Simulation summary

Compound; Space group; Method; Result
HgBa2S2Br2; C2/m; HISS+SOC; "G_H 4.41 GPa; VRH Young's modulus 11.65 GPa; highest zone-center phonon frequency of the computed cell 388.2 cm-1; ν (Hill average) 0.322; longitudinal sound speed in the polycrystalline material 1.978 km/s; transverse wave speed c_T in a polycrystalline solid 1.013 km/s"
Rh5Ru; P4/mmm; PET-OMAD-S (machine-learned potential); "G_H 186.0 GPa; VRH Young's modulus 457.9 GPa; elastic constant C11 557.8 GPa; elastic constant C12 118.5 GPa; elastic constant C13 177.9 GPa; elastic constant C33 486.7 GPa"
CaGa2Si2; P63/mmc; PET-OMAD-S (machine-learned potential); "G_H 24.29 GPa; VRH Young's modulus 63.94 GPa; elastic constant C11 101.6 GPa; elastic constant C12 44.57 GPa; elastic constant C13 41.83 GPa; elastic constant C33 70.97 GPa"
Cd2Hg4Se5S; Cm; MACE-MPA-0+D3(BJ) (machine-learned potential); "G_H 10.56 GPa; VRH Young's modulus 29.42 GPa; highest zone-center phonon frequency of the computed cell 254.0 cm-1; ΔE_mix vs. Cmc21 CdHg2S3 and Cmc21 CdHg2Se3 -1.951 meV atom⁻¹; ν (Hill average) 0.393; longitudinal sound speed in the polycrystalline material 2.925 km/s"
PtPdZrSi2; I-4m2; PET-OMAD-S (machine-learned potential); "G_H 60.18 GPa; VRH Young's modulus 162.1 GPa; elastic constant C11 233.1 GPa; elastic constant C12 124.5 GPa; elastic constant C13 150.6 GPa; elastic constant C33 295.1 GPa"
Cd6STe5; P-3m1; PBEsol; "G_H 23.32 GPa; VRH Young's modulus 61.91 GPa; elastic constant C11 87.15 GPa; elastic constant C12 44.96 GPa; elastic constant C13 46.81 GPa; elastic constant C33 86.07 GPa"
GaPTe2; R-3m; PET-OMat-S (machine-learned potential); "G_H 25.96 GPa; VRH Young's modulus 67.84 GPa; elastic constant C11 98.63 GPa; elastic constant C12 35.37 GPa; elastic constant C13 48.19 GPa; elastic constant C33 68.70 GPa"
chromium monoboride; Cmcm; PET-OMAD-S (machine-learned potential); "G_H 200.2 GPa; VRH Young's modulus 483.8 GPa; ν (Hill average) 0.208; longitudinal sound speed in the polycrystalline material 9.203 km/s; transverse wave speed c_T in a polycrystalline solid 5.588 km/s; Debye temperature Θ_D from the average sound velocity 914.2 K"